Simulation summary

* Ca3 Pt1 Sr1 (space group #8): r2SCAN meta-GGA ρλ figure of merit along the worst transport axis 50.5 ×10⁻¹⁶ Ω m²
* C2 Rh1 Ti3 (space group #194): r2SCAN meta-GGA ρλ figure of merit along the worst transport axis 28.2 ×10⁻¹⁶ Ω m²
* Mo1 Ta2 V3 (space group #166): r2SCAN meta-GGA ρλ figure of merit along the worst transport axis 25.8 ×10⁻¹⁶ Ω m²
* CuZnP (space group R3m): r2SCAN meta-GGA ρλ figure of merit along the worst transport axis 148 ×10⁻¹⁶ Ω m²
* C1 Pt1 V2 (space group #166): r2SCAN meta-GGA ρλ figure of merit along the worst transport axis 23.4 ×10⁻¹⁶ Ω m²
* B1 S4 Se3 Y8 (space group #166): r2SCAN meta-GGA ρλ figure of merit along the worst transport axis 32.7 ×10⁻¹⁶ Ω m²
* Al5 Co4 Zn1 (space group #123): r2SCAN meta-GGA ρλ figure of merit along the worst transport axis 55.3 ×10⁻¹⁶ Ω m²
* Pd4Ga (space group Fdd2): r2SCAN meta-GGA ρλ figure of merit along the worst transport axis 15.7 ×10⁻¹⁶ Ω m²
* Ir1 Mg1 Rh1 Ta1 (space group #119): r2SCAN meta-GGA ρλ figure of merit along the worst transport axis 112 ×10⁻¹⁶ Ω m²
* Au1 Cu1 Ge1 (space group #129): r2SCAN meta-GGA ρλ figure of merit along the worst transport axis 10.1 ×10⁻¹⁶ Ω m²
* Cr4 Fe1 Ta5 (space group #123): r2SCAN meta-GGA ρλ figure of merit along the worst transport axis 42.1 ×10⁻¹⁶ Ω m²
* Ag5 Au4 Sb1 (space group #2): r2SCAN meta-GGA ρλ figure of merit along the worst transport axis 17.9 ×10⁻¹⁶ Ω m²